cubic NaCs2SbF6 (space group No. 225) by r²SCAN → cell volume V 747.6 Å³, number of atoms in the cell 40
PbPtCl6 (space group R-3m) by r2SCAN+rVV10 → cell volume (hexagonal axes) 637.4 Å³, number of formula units Z 3
Na3Ag2 (space group P4/mmm) by CHGNet 0.3.0 (machine-learned potential) → cell volume V 257.6 Å³, number of atoms in the cell 10, volume per atom 25.76 Å³
orthorhombic ordered SnS0.5Se0.5 (space group No. 59) by MACE-MPA-0 (machine-learned potential) → cell volume V 211.8 Å³, number of atoms in the cell 8, volume per atom 26.47 Å³
tetragonal TaYGe (space group No. 129) by HSE06 → unit cell volume 126.3 Å³, number of formula units Z 2
cubic Pd6Mg2B (space group No. 225) by r²SCAN → unit-cell volume (36 atoms) 523.6 Å³
tetragonal AlFe3Si2 (space group No. 123) by r²SCAN → unit cell volume 63.24 Å³, number of formula units Z 1
1T-palladium ditelluride by PBEsol → volume of the conventional unit cell 71.73 Å³, number of atoms in the cell 3
orthorhombic CuIr2Mg3 (space group No. 65) by r²SCAN → volume of the unit cell 177.2 Å³, number of atoms in the cell 12, volume per atom 14.77 Å³
orthorhombic Ga3Fe2Ca (space group No. 63) by r²SCAN → unit cell volume (Z = 4) 416.2 Å³, volume per atom 17.34 Å³
CdBeTe2 (space group I-42d) by r2SCAN+rVV10 → cell volume 445.6 Å³, number of atoms in the cell 16
tetragonal Ga7MgCa2 (space group No. 115) by PBEsol → cell volume V 202.9 Å³, number of formula units Z 1
cubic PtSi2 (space group No. 225) by r²SCAN → unit cell volume (12 atoms) 191.8 Å³
orthorhombic Cd2Co3B2 (space group No. 65) by HSE06 → unit cell volume 170.3 Å³, number of formula units Z 2, volume per atom 12.16 Å³
FeOCl-type titanium nitride bromide by r2SCAN+rVV10 → conventional cell volume 109.4 Å³, number of formula units Z 2
tetragonal AlAg2BaSe4 (space group No. 121) by HISS → unit cell volume (Z = 2) 415.4 Å³
trigonal H2CdO2 (space group No. 156) by LDA → conventional cell volume (5 atoms) 48.70 Å³
orthorhombic Ni2Sc2Si (space group No. 71) by r2SCAN+rVV10 → conventional cell volume (Z = 2) 151.4 Å³
monoclinic C8H18N2Te4 (space group No. 12) by r2SCAN+D3(BJ) → volume of the unit cell (64 atoms) 885.1 Å³
tetragonal CuNb7 (space group No. 123) by optB88-vdW → cell volume 141.0 Å³, number of atoms in the cell 8
tetragonal Pd2NbTi3 (space group No. 123) by PBEsol → volume of the conventional unit cell 94.37 Å³, number of atoms in the cell 6
LaAuGa3 (space group I-4m2) by r²SCAN → unit cell volume 203.0 Å³, number of atoms in the cell 10
trigonal RuPaSiP7 (space group No. 147) by r²SCAN → volume of the unit cell 361.6 Å³, number of formula units Z 2, volume per atom 18.08 Å³
orthorhombic La4O4S3 (space group No. 38) by r2SCAN+rVV10 → unit-cell volume (22 atoms) 436.3 Å³
monoclinic Ag3TeSe2SF (space group No. 8) by PBEsol → unit cell volume (16 atoms) 393.5 Å³
orthorhombic Na2H2PCl (space group No. 38) by PBE+D3(BJ) → volume of the conventional unit cell (Z = 2) 209.7 Å³
Cd8S4Se3Te (space group Pm) by Stillinger-Weber (force field) → volume of the unit cell 430.9 Å³, number of atoms in the cell 16
BaIrGe2 (space group R-3m) by OFR2 → cell volume V (hexagonal axes) 269.5 Å³, number of formula units Z 3, volume per atom 22.46 Å³
CrPt3 (space group I4/mmm) by r²SCAN → unit cell volume 237.9 Å³, number of atoms in the cell 16, volume per atom 14.87 Å³
2H-SiC (space group P63mc) by GFN1-xTB (tight binding) → unit cell volume 45.27 Å³, number of atoms in the cell 4
tetragonal erbium tantalate (ErTaO4) (space group No. 119) by PBE → unit cell volume (Z = 2) 178.9 Å³, volume per atom 14.91 Å³
trigonal NbSi5C6 (space group No. 156) by r2SCAN+SOC → volume of the unit cell (12 atoms) 131.8 Å³